DFT (PBE) predicts that Ti2NbVO8 [Pmmm] (remark: another spin order may be lower) has a total magnetic moment per formula unit of 1.72 μB.
DFT (r2SCAN) predicts that CrTaO4 (chromium tantalate) [#109] has a magnetic moment per formula unit of 0.00 μB.
DFT (r2SCAN) predicts that Ti4Fe2As3 [Amm2] (remark: other calculations of this phase find no net moment) has a magnetic moment of 4.03 μB/formula unit.
vdW-DF3-opt2 gives BiSe2 (bismuth diselenide) [#12] a magnetic moment of 0.00 μB/formula unit.
r²SCAN+U predicts that RbMnCl3 [Pm-3m] has a magnetic moment of 0.00 μB per formula unit.
DFT (PBEsol) predicts that Fe8Sn [#139] has a magnetic moment of 4.43 μB/formula unit.
hybrid DFT (HSE06) predicts that In2NiF4 [I4/mmm] (remark: not the ground state) has a net moment per formula unit of 2.00 μB.
r²SCANh predicts that orthorhombic lithium manganese(III) oxide has a magnetic moment per formula unit of 0.00 μB.